DFT results

formula; space group; functional; theoretical E_gap [eV]
Ca3Sb2; P-3m1; HSE06; 1.3